1. Ti5WC6 [C2/m, no. 12]: r2SCAN average volume per atom 10.1 Å3/atom
2. LaAgZnAs2 [P3m1, no. 156], holes in the valence band: r2SCAN + SOC (remark: The undoped crystal's own electrons and holes change the coefficient by 10 μV/K or more up to 10¹⁸ per cm³ at 600 K and up to 10¹⁹ at 900 K, and the second set's often at heavier doping and lower temperature too. Those values hang on the gap, and on giving electrons and holes the same relaxation time. r2SCAN usually makes a gap too narrow. HSE06 gives these bands a gap of 0.71 eV) Seebeck coefficient α for a doping density of 1e+18/cm³ at 300 K 358 μV K⁻¹, Seebeck coefficient α for a doping density of 1e+19/cm³ at 300 K 193 μV K⁻¹, Seebeck coefficient α for a doping density of 1e+20/cm³ at 300 K 84 μV K⁻¹, Seebeck coefficient α for a doping density of 1e+21/cm³ at 300 K 43 μV K⁻¹
3. ZnInAlO4 [Cmcm, no. 63], Si_{Al} defect, in the growth that favours it most: r2SCAN with HSE06 band edges formation energy at the VBM for charge state +1 -2.91 eV
4. CsPaO3 [Pm-3m, no. 221]: HSE06 calculated band gap Eg 4.78 eV